First-principles data

chalcopyrite AgInSe2 [I-42d] by GGA-PBEsol -> volume of the unit cell (Z = 4) 437.1 Å³
Rb2Hg3F9 [Cmmm] by r²SCAN -> cell volume V (Z = 2) 527.8 Å³
rhombohedral Co₆Ga₃GeMn₆ [R3̄m, #166] by r²SCAN -> cell volume (hexagonal axes, Z = 3) 582.2 Å³
trigonal MgSeTe₂Zn₂ [P3m1, #156] by PBEsol+U -> cell volume 164.6 Å³, number of formula units Z 1, volume per atom 27.43 Å³